First-principles data

r2SCAN gives Ac$_{2}$SeO$_{6}$ in Fm$\bar{3}$m, No. 225 an EFG tensor eigenvalue V$_{zz}$ for Ac of 0.00 ×10²¹ V/m², an EFG tensor eigenvalue V$_{zz}$ for Se of 0.00 ×10²¹ V/m², an EFG tensor eigenvalue V$_{zz}$ for O of 12.0 ×10²¹ V/m², an oxygen electric field gradient (EFG) asymmetry parameter of 0.00, an absolute value of eQV_zz/h at the oxygen nucleus of 7.44 MHz and a highest zero-field quadrupole resonance frequency of the O nuclei of 2.23 MHz.
Boltzmann equation in r2SCAN+rVV10, with Li's mass set to 63.5 predicts that the lithium cadmium tin sulfide Li$_{2}$CdSnS$_{4}$ in Pmn2$_{1}$, No. 31 (temperature: 300, mass of: Li, mass: 63.5) has a relative coherence contribution to the lattice thermal conductivity at 300 K (BTE, r2SCAN, one element's mass changed) of 2.65 %, a relative weight of four-phonon processes in the scattering of heat-conducting phonons at 300 K after changing the mass of one atomic species (r2SCAN Boltzmann transport) of 14.4 %, a Λ$_{50}$ at 300 K (phonon BTE, r2SCAN, mass of one element changed) of 102.5 nm, an a-axis lattice thermal conductivity κ$_{lat}$ at 300 K with mass substitution on one element (r2SCAN, phonon BTE) of 5.87 W/(m K), a phonon thermal conductivity along the b axis at T = 300 K from r²SCAN Boltzmann transport calculations with the mass of one atomic species modified of 3.37 W/(m K) and a c-axis lattice thermal conductivity at 300 K from the Boltzmann transport equation in r2SCAN with the atomic mass of one element altered of 5.29 W/(m K).
r2SCAN predicts that Ti$_{6}$ZnSn intermetallic in P$\bar{6}$m2, No. 187 has an avg. Bader vol. (Ti) of 14.7 Å³, an avg. Bader vol. (Zn) of 20.8 Å³ and an avg. Bader vol. (Sn) of 28.1 Å³.
r2SCAN predicts that ZrVP in P4/nmm has an EFG tensor eigenvalue V$_{zz}$ for Zr of -4.33 ×10²¹ V/m², a zirconium electric field gradient (EFG) asymmetry parameter of 0.00, an absolute value of eQV_zz/h at the zirconium nucleus of 18.4 MHz, a highest zero-field quadrupole resonance frequency of the Zr nuclei of 5.53 MHz, an EFG tensor eigenvalue V$_{zz}$ for V of 1.89 ×10²¹ V/m² and a vanadium electric field gradient (EFG) asymmetry parameter of 0.00.
optB88-vdW predicts that a nanosheet of tin molybdenum telluride SnMoTe$_{4}$ (remark: doubtful) has a vacuum work function of 4.75 eV.
r2SCAN predicts that Mo2SeS3 in P-6m2 has a powder d$_{eff}$ of 2.34 pm/V, a max. d$_{SHG}$ (all polarizations parallel) of 3.39 pm/V and a Miller's ratio of 0.002 pm/V.
r2SCAN gives baddeleyite-type titanium dioxide a low-frequency dielectric constant of 26.3. When TiO2 (phase not stated) is measured, the static permittivity is 85 (at 10 GHz).
r2SCAN predicts that the platinum titanium sulfide PtTi$_{4}$S$_{8}$ in C2/m, No. 12 has a free-carrier plasma energy without interband screening of 1.95 eV, a lowest of the three principal unscreened plasma energies of 1.59 eV, a lowest volume plasmon energy E$_{p}$ of 7.77 eV, an opaque-surface solar absorptance α$_{sol}$ of 57 %, a visible light transmittance of a 10 nm film of 44 % and a width of the hyperbolic region of 0.00 eV.
r2SCAN gives HfTiW4 in F-43m a plasma frequency ω$_{p}$ of 4.70 eV, a √⟨v_F²⟩ of 6.55 ×10⁵ m/s and a figure of merit ρ$_{0λ}$ of 15.9 ×10⁻¹⁶ Ω m².
r2SCAN+rVV10 predicts that the tin bismuth antimonide Sn$_{2}$BiSb$_{2}$ in R$\bar{3}$m, No. 166 has a L* value of 96, an a* coordinate in CIELAB color space of 0.00, a CIELAB yellow-blue coordinate b* of 0.00 and a C*$_{ab}$ of 0.00.
r2SCAN gives Cd$_\text{Al}$ (site 1 of 2) in CuAl$_{3}$ intermetallic in I4/mmm, No. 139 (1 in 24) a lattice parameter a of 3.903 Å, a lattice parameter c of 7.827 Å, a mean distance between the dopant and its 12 nearest neighbours of 2.816 Å and a ΔV/V (per-atom volumes) of 1.290 %.
r2SCAN gives RuGe in R-3m (on the lattice of PtGe) a density of states within about 0.2 eV of the Fermi energy of 1.260 states/eV per atom, a mean carrier speed at the Fermi energy of 2.888 10⁵ m/s, a direction-averaged Drude plasma frequency of 4.976 eV, an ab-plane unscreened plasma frequency of 5.153 eV, a c-axis Drude plasma frequency of 4.599 eV and a mean ρ$_{0}$ × λ over crystal directions of 7.725 10⁻¹⁶ Ω m².